Calculations on trigonal ordered Cd<sub>0.4</sub>Zn<sub>0.6</sub> (space group P-3m1, trigonal) with PET-MAD-S 1.6 (machine-learned potential) yield a frequency of the lowest Γ-point optical mode (negative values denote imaginary frequencies) of 16.68 cm-1.
With SevenNet-0 (machine-learned potential), we obtain for orthorhombic Zr<sub>2</sub>VN<sub>3</sub> (space group Amm2, orthorhombic) a frequency of the lowest Γ-point optical mode (negative values denote imaginary frequencies) of 34.08 cm-1.
Calculations on triclinic Al<sub>5</sub>Ge<sub>3</sub> (space group P1, triclinic) (with the lattice vectors of Si<sub>5</sub>Ge<sub>3</sub>) with MACE-MPA-0 (machine-learned potential) yield a frequency of the lowest Γ-point optical mode (negative values denote imaginary frequencies) of 18.26 cm-1.
Calculations on monoclinic Ga<sub>2</sub>SeTe<sub>2</sub> (space group Cc, monoclinic) ((010) biaxial strain, ε = -1%) with GGA-PBEsol yield a frequency of the lowest Γ-point optical mode (negative values denote imaginary frequencies) of 36.16 cm-1.
Calculations on rhombohedral InGa<sub>6</sub>P<sub>5</sub>As<sub>2</sub> (space group R3m, rhombohedral) (ε_[11-20] = -2.25%, uniaxial) with r²SCAN yield a frequency of the lowest Γ-point optical mode (negative values denote imaginary frequencies) of 35.45 cm-1.
Calculations on tetragonal Li<sub>2</sub>RaGeSe<sub>4</sub> (space group I-42m, tetragonal) ((001) biaxial strain, ε = +1.6%) with PET-MAD-S 1.6 (machine-learned potential) yield a frequency of the lowest Γ-point optical mode (negative values denote imaginary frequencies) of 52.82 cm-1.
Calculations on tetragonal MoPt (space group P4/mmm, tetragonal) with vdW-DF2 yield a frequency of the lowest Γ-point optical mode (negative values denote imaginary frequencies) of 109.4 cm-1.
With r²SCAN+rVV10, we obtain for trigonal HfMoS<sub>3</sub>Te (space group P3m1, trigonal) a frequency of the lowest Γ-point optical mode (negative values denote imaginary frequencies) of 23.25 cm-1.